Computed values

Within r2SCAN, trigonal La2Pd12P7 [P-3] is found to have an E above hull of 21 meV/atom, a cohesive energy of 4.62 eV/atom, a total density of states (TDOS) at E_F of 0.46 per eV per atom, a Sommerfeld parameter γ from the bare DOS at E_F of 22.9 mJ/(mol K²) and a density of 8.72 g/cm^3. triclinic IrN2Cl4 [P-1] was studied in r2SCAN+rVV10, where its E above hull equals 26 meV/atom, its cohesive energy equals 3.66 eV/atom, its total density of states (TDOS) at E_F equals 0.72 per eV per atom, its Sommerfeld parameter γ from the bare DOS at E_F equals 11.90 mJ/(mol K²), its density equals 3.95 g/cm^3 and its formation energy per atom including spin-orbit coupling equals -0.473 eV/atom. amorphous Te-Se-Ge (35 at.% Se and 6 at.% Ge, balance Te) was studied in r2SCAN+rVV10 (remark: a learned potential made the glass), where its S_vib at T = 300 K equals 5.82 k_B per atom and its zero-point energy (ZPE) equals 19.7 meV/atom. orthorhombic GaB4P4Sb [Imm2] was studied in r2SCAN, where its frequency of the lowest Γ-point optical mode (negative values denote imaginary frequencies) equals 102.7 cm⁻¹, its average linear thermal expansion coefficient at 300 K equals 3.421 ×10⁻⁶ K⁻¹, its Grüneisen parameter at 300 K equals 0.678, its isobaric heat capacity C_p at T = 300 K equals 174.2 J/(mol K) and its entropy at 298.15 K equals 159.3 J/(mol K). Within r2SCAN+rVV10, monoclinic La4ReBr5 [C2/m] is found to have an E above hull of 49 meV/atom, a cohesive energy of 4.77 eV/atom, a total density of states (TDOS) at E_F of 0.48 per eV per atom, a Sommerfeld parameter γ from the bare DOS at E_F of 11.2 mJ/(mol K²), a density of 5.54 g/cm^3 and a formation energy per atom including spin-orbit coupling of -1.529 eV/atom. Within r2SCAN, tetragonal BaFeOsP2 [I-4m2] is found to have an E above hull of 22 meV/atom, a cohesive energy of 5.11 eV/atom, a total density of states (TDOS) at E_F of 0.36 per eV per atom, a Sommerfeld parameter γ from the bare DOS at E_F of 4.25 mJ/(mol K²), a density of 7.65 g/cm^3 and a formation energy per atom including spin-orbit coupling of -0.779 eV/atom. Within r2SCAN, tetragonal VCrPd14 [P4/mmm] is found to have an E above hull of 11 meV/atom, a cohesive energy of 4.23 eV/atom, a total density of states (TDOS) at E_F of 1.23 per eV per atom, a Sommerfeld parameter γ from the bare DOS at E_F of 46.4 mJ/(mol K²) and a density of 11.22 g/cm^3. HfNi4S4 [I-42m] (+1% biaxial strain in the (110) plane, other dimensions held) was studied in PBEsol+DMFT, where its linear specific heat coefficient γ equals 94.68 mJ/(mol K²). cubic Pd6HfSn [Fm-3m] was studied in PBEsol, where its average linear thermal expansion coefficient at 300 K equals 10.69 ×10⁻⁶ K⁻¹, its Grüneisen parameter at 300 K equals 2.408, its isobaric heat capacity C_p at T = 300 K equals 197.36 J/(mol K) and its entropy at 298.15 K equals 296.80 J/(mol K). Within r2SCAN, tetragonal CuAg2Au [P4mm] is found to have an E above hull of 50 meV/atom, a cohesive energy of 3.27 eV/atom, a total density of states (TDOS) at E_F of 0.27 per eV per atom, a Sommerfeld parameter γ from the bare DOS at E_F of 2.52 mJ/(mol K²), a density of 12.44 g/cm^3 and a formation energy per atom including spin-orbit coupling of -0.007 eV/atom. In experiments on As2Se3 (phase not stated), the heat capacity is 121.6 J/(mol K) (298 K). As2Se3 [C2/m] was studied in a learned potential, harmonic, at constant volume, without any electrons' part, on a structure that the potential relaxed and DFT didn't, where its harmonic phonon heat capacity at 298 K calculated with a machine-learned potential equals 119.5 J/(mol K). tetragonal ZrAg2Au [I-4m2] was studied in r2SCAN, where its E above hull equals 82 meV/atom, its cohesive energy equals 3.93 eV/atom, its total density of states (TDOS) at E_F equals 0.61 per eV per atom, its Sommerfeld parameter γ from the bare DOS at E_F equals 5.72 mJ/(mol K²), its density equals 11.41 g/cm^3 and its formation energy per atom including spin-orbit coupling equals -0.233 eV/atom. Within r2SCAN, tetragonal CoGe2 [I4/mcm] is found to have a Cv (T = 50 K) of 19.5 J/(mol K), a Cv (T = 100 K) of 47.4 J/(mol K), a Cv (T = 200 K) of 66.0 J/(mol K), a Cv (T = 298 K) of 70.5 J/(mol K), a Cv (T = 600 K) of 73.8 J/(mol K) and a Cv (T = 1000 K) of 74.4 J/(mol K). Th5Co9Si11 [I-4] (double counting: fixed, bands: r2scan, kelvin: 600) was studied in r2SCAN+DMFT at 600 K with a fixed double counting, where its spectral weight on magnetic ions normalised to the total at the poorer edge of the DMFT energy gap, assigned 0 if there is no gap or a broad band sets it equals 0.00 % and its electronic heat capacity coefficient by DMFT equals 70 mJ/(mol K²). tetragonal FePd14Al [P4/mmm] was studied in r2SCAN, where its E above hull equals 22 meV/atom, its cohesive energy equals 4.31 eV/atom, its total density of states (TDOS) at E_F equals 0.95 per eV per atom, its Sommerfeld parameter γ from the bare DOS at E_F equals 36.0 mJ/(mol K²) and its density equals 11.11 g/cm^3. amorphous lanthanum zirconium oxide (Zr/(La+Zr) = 0.29) was studied in r2SCAN+rVV10 (remark: a learned potential made the glass), where its S_vib at T = 300 K equals 2.93 k_B per atom and its zero-point energy (ZPE) equals 53.7 meV/atom. tetragonal Ag4Cd3Al [P4/mmm] was studied in r2SCAN, harmonic, at constant volume, where its molar heat capacity at constant volume at 298 K (harmonic, r²SCAN) equals 194.4 J/(mol K). HfTiAu10Zn8 [I4/mmm] was studied in PBEsol+DMFT, where its linear specific heat coefficient γ equals 30.12 mJ/(mol K²). Within r2SCAN, trigonal Rh2PtGa3 [P-3m1] is found to have an E above hull of 101 meV/atom, a cohesive energy of 4.80 eV/atom, a total density of states (TDOS) at E_F of 0.70 per eV per atom, a Sommerfeld parameter γ from the bare DOS at E_F of 9.84 mJ/(mol K²), a density of 12.07 g/cm^3 and a formation energy per atom including spin-orbit coupling of -0.606 eV/atom. Within r2SCAN, tetragonal Hf4Ru5Al [P4/mmm] is found to have an E above hull of 10 meV/atom, a cohesive energy of 6.90 eV/atom, a total density of states (TDOS) at E_F of 0.19 per eV per atom, a Sommerfeld parameter γ from the bare DOS at E_F of 4.5 mJ/(mol K²), a density of 12.79 g/cm^3 and a formation energy per atom including spin-orbit coupling of -0.854 eV/atom. CoPdAu [P4/nmm] was studied in r2SCAN, where its E above hull equals 53 meV/atom, its cohesive energy equals 4.10 eV/atom, its total density of states (TDOS) at E_F equals 0.70 per eV per atom, its Sommerfeld parameter γ from the bare DOS at E_F equals 4.95 mJ/(mol K²), its density equals 13.69 g/cm^3 and its formation energy per atom including spin-orbit coupling equals -0.023 eV/atom. Within r2SCAN, monoclinic Cs(NO3)2 [C2/c] is found to have an E above hull of 51 meV/atom, a cohesive energy of 3.64 eV/atom, a total density of states (TDOS) at E_F of 0.94 per eV per atom, a Sommerfeld parameter γ from the bare DOS at E_F of 20.07 mJ/(mol K²) and a density of 2.80 g/cm^3. Co2Au5Si [Pbam] was studied in PBEsol+DMFT, where its linear specific heat coefficient γ equals 42.608 mJ/(mol K²). Within PBEsol+DMFT, beta-TiBr3 is found to have a linear specific heat coefficient γ of 16.352 mJ/(mol K²). In the lab, Ni2MnGa (cubic austenite, Fm-3m) shows a density of 8.1 g/cm³ (single crystal, composition close to stoichiometric). Within r2SCAN, Ni2MnGa [C2/m] is found to have an E above hull of 0.0 meV/atom, a cohesive energy of 4.23 eV/atom, a total density of states (TDOS) at E_F of 0.33 per eV per atom, a Sommerfeld parameter γ from the bare DOS at E_F of 3.08 mJ/(mol K²) and a density of 8.40 g/cm^3. Within r2SCAN+U, Ba2NiIrO6 [Fm-3m] is found to have a phonon contribution to the entropy (T = 50 K) of 17 J/(mol K), a phonon contribution to the entropy (T = 100 K) of 64 J/(mol K), a phonon contribution to the entropy (T = 200 K) of 158 J/(mol K), a phonon contribution to the entropy (T = 298 K) of 234 J/(mol K), a phonon contribution to the entropy (T = 600 K) of 389 J/(mol K) and a phonon contribution to the entropy (T = 1000 K) of 512 J/(mol K). Within PBEsol+DMFT, tetragonal Hf2MnIr [P4/mmm] is found to have a linear specific heat coefficient γ of 2.960 mJ/(mol K²). UVN2 [Pnma] was studied in r2SCAN, where its E above hull equals 0.0 meV/atom, its cohesive energy equals 6.41 eV/atom, its total density of states (TDOS) at E_F equals 0.36 per eV per atom, its Sommerfeld parameter γ from the bare DOS at E_F equals 3.40 mJ/(mol K²), its density equals 11.4 g/cm^3 and its formation energy per atom including spin-orbit coupling equals -1.516 eV/atom. orthorhombic MnB4 [Pnnm] was studied in r2SCAN, harmonic, where its vib. entropy (298 K, r2SCAN) equals 41.5 J/(mol K), its frequency of the top phonon branch at Γ at the r2SCAN level, ignoring LO-TO splitting equals 971 cm⁻¹, its largest-magnitude imaginary frequency in the r2SCAN phonon spectrum (shown as negative, 0 if none) equals 0 cm⁻¹, its min. optical phonon freq. at Γ (DFT-r2SCAN, neg. if imag.) equals 278 cm⁻¹, its mean vibrational frequency from the r²SCAN functional equals 579 cm⁻¹ and its r2SCAN zero-point vibrational energy equals 107.7 meV/atom. monoclinic Zr6CO2N3 [C2/m] was studied in r2SCAN, where its E above hull equals 72 meV/atom, its cohesive energy equals 7.21 eV/atom, its total density of states (TDOS) at E_F equals 0.36 per eV per atom, its Sommerfeld parameter γ from the bare DOS at E_F equals 10.2 mJ/(mol K²) and its density equals 7.14 g/cm^3. Within PBEsol+DMFT, trigonal TiWS2Se2 [P-3m1] is found to have a linear specific heat coefficient γ of 2.274 mJ/(mol K²). MgPdCu2 [P4/mmm] was studied in r2SCAN, where its E above hull equals 64 meV/atom, its cohesive energy equals 3.70 eV/atom, its total density of states (TDOS) at E_F equals 0.20 per eV per atom, its Sommerfeld parameter γ from the bare DOS at E_F equals 1.92 mJ/(mol K²) and its density equals 7.91 g/cm^3.